First-principles data

BBr3 [P6_3/m], at 8 GPa
functional: HSE06+D3
bulk modulus B: 44 GPa

AlPS2Se2 [P1]
functional: r2SCAN
bulk modulus B: 24 GPa

KMnFe4O8 [P2_1/c]
functional: r2SCAN+U
bulk modulus B: 132 GPa

LaRuPN [P4/nmm]
functional: r2SCAN
bulk modulus B: 177 GPa

Ti2MoTe4 [C2/m]
functional: r2SCAN
bulk modulus B: 57 GPa

BaPdSb [P-6m2]
functional: PET-OMat-S (machine-learned potential)
bulk modulus B: 49 GPa

Fe3Ge [Pm-3m]
functional: r2SCAN
bulk modulus B: 170 GPa

PtZnSb [F-43m]
functional: r2SCAN
bulk modulus B: 122 GPa

Hg2Tl4SeTe [P2/m]
functional: PBEsol
bulk modulus B: 23 GPa

HfZr5N8 [P2_1/m]
functional: r2SCAN
bulk modulus B: 209 GPa

B5N4Sb [I-4]
functional: GFN1-xTB (tight binding)
bulk modulus B: 240 GPa

Zn2HfZrN4 [P2/m]
functional: HSE06
bulk modulus B: 208 GPa